Calculated properties

formula; space group; functional; calculated absorption threshold measured from the band-gap energy [eV]; optical absorption edge at 10 μm⁻¹ (direct transitions only) [eV]; direct absorption coefficient at 589 nm [per μm]; photovoltaic efficiency limit of a 0.5 μm film from direct optical transitions [%]
K2LiTe2; C2/m, no. 12; r2SCAN+rVV10 shifted to the HSE06 gap; 0.24; 2.33; 0.00; 15.7